Computed values

DFT (r2SCAN) predicts that ErCuSi (P63/mmc) has a reflectivity (450 nm) of 32 %, a reflectivity (550 nm) of 54 %, a reflectivity (633 nm) of 63 % and a reflectivity (650 nm) of 63 %.
DFT (r2SCAN) predicts that Sc3Ag2In (P4/mmm) has an unscreened free-electron (Drude) plasma energy of 4.07 eV, a smallest principal Drude plasma energy ħω_p of 3.55 eV, a lowest plasmon energy of 11.81 eV, a Q_LSP (−ε′/ε″) at 633 nm of 0.12, a solar absorptivity of the opaque material of 47 % and a visible light transmission (VLT) through a 10 nm film of 36 %.
r2SCAN+rVV10 with HSE06 band edges gives the CrGeTe₃(0001)/Cs₂PtCl₆(111) interface a valence band offset (CrGeTe₃ relative to Cs₂PtCl₆) of 2.28 eV.
DFT (r2SCAN) predicts that Hf₆NiRh₅ (Immm, orthorhombic) has an electronic density of states at the Fermi level N(EF) of 0.63 per eV per atom.
r2SCAN+rVV10 gives Pt₃S₂Se₂Te₂ (P3m1, trigonal) (under uniaxial strain of +3% in the [112̄0] direction) an atomic volume of 21.4 A^3/atom.
DFT (r2SCAN) gives Ta₂Co₂GaSb (I4̄2d, tetragonal) (300 K) a 3rd-order/2nd-order force ratio in percent for thermal displacements with classical statistics of 11, a four-phonon share of heat-carrying phonon scattering in per cent of 2 and a percentage of lattice thermal conductivity from wave-like tunnelling of 1.
r2SCAN+rVV10 gives InSbBr₆ (C2, monoclinic) a formation energy per atom of -0.82 eV per atom.
r2SCAN+rVV10 gives (NH₄)₂Pt(C₂O₄)₂·2H₂O (P2₁/c, monoclinic) a formation energy per atom of -0.90 eV per atom.
r2SCAN with HSE06 band edges gives a Mg_Er center in ErCuS₂ (Pnma, orthorhombic) (under the most favorable growth conditions for the defect) (remark: further charges may be stable) a defect formation enthalpy with the Fermi energy at midgap of -0.05 eV.
DFT (r2SCAN) gives amorphous germanium-antimony-selenium-sulfur (5 at.% Ge, 27 at.% Sb, 18 at.% Se and 50 at.% S) (remark: a learned potential made the glass) a static relative permittivity of 18.4.
DFT (r2SCAN) gives Na₂LiBiMg₂O₆ (C2/m, monoclinic) an effective mass of electrons normal to the (100) plane of 0.48 m0, a me*[010] of 0.50 m0 and an electron effective mass along c of 0.73 m0.
DFT (r2SCAN) gives CePuO₅ (C2/c, monoclinic) a hole mass 8° off the c-axis of 2.8 m0, a hole eff. mass (b direction) of 3.0 m0 and a hole effective mass at 8 degrees from the direction perpendicular to the bc plane of 11 m0.
DFT (r2SCAN) gives AgVCl6 (R-3) an energy above the ground-state hull of 30 meV per atom, a cohesive energy of 2.97 eV per atom and a D_calc of 3.38 g/cm3.
DFT (r2SCAN) predicts that W₃Mo (P4/mmm, tetragonal) has a shear modulus G of 150 GPa, an elastic modulus of 388 GPa, a Poisson ratio of 0.29, a D_calc of 17 g/cm3, a bulk modulus of 309 GPa and a universal elastic anisotropy index of 0.05.
DFT (r2SCAN) predicts that Hf₃Cu₂Ga₄ (Cm, monoclinic) has an electronic density of states at the Fermi level N(EF) of 0.42 per eV per atom.
hybrid DFT (HSE06) gives Al4SiO8 (C2/m) (-2.4% biaxial strain in the (001) plane) a theoretical band-gap energy of 7.03 eV. In experiments on unstrained Al4SiO8 (mullite, Pbam), the band gap is 7.7 eV (single crystal, 2:1-mullite).
rVV10 predicts that C₂H₂N₄O₁₂ (P2₁/c, monoclinic) (+2.4% biaxial (010) strain at constant perpendicular cell length) has a ΔE vs. the undeformed cell of 1.049 meV per atom and a mean in-plane stress σ∥ (positive = tensile) of 0.574 GPa.
DFT (r2SCAN) gives K3MnCrO8 (R3m) a formation energy per atom of -1.88 eV per atom.
DFT (r2SCAN) predicts that EuIr₂Si₂ (I4/mmm, tetragonal) has a Fermi-level density of states g(EF) in the presence of SOC of 0.59 per eV per atom.
SevenNet-l3i5 (machine-learned potential) gives Be₂CuAlTe₄ (I4̄2m, tetragonal) a bulk elastic modulus of 46 GPa.
DFT (r2SCAN) gives Zn₄TeS₃ (Pmn2₁, orthorhombic) a high-frequency dielectric constant ε∞ (r2SCAN) of 6.04.
DFT (r2SCAN) gives Hf2WC3 (P63/mmc) a magnetic moment of 0.00 μB per atom.
DFT (r2SCAN) predicts that Sr₃AuSn₃ (C2/m, monoclinic) has a r2SCAN product λ⟨ω²⟩ of EPC constant and mean square phonon frequency of 32 meV² and a r2SCAN logarithmically averaged phonon energy ħω_log of 8.7 meV.
DFT (r2SCAN) predicts that HoPdSn (P6̄2m, hexagonal) has a reflectivity (450 nm) of 43 %, a reflectivity (550 nm) of 47 %, a reflectivity (633 nm) of 56 % and a reflectivity (650 nm) of 58 %.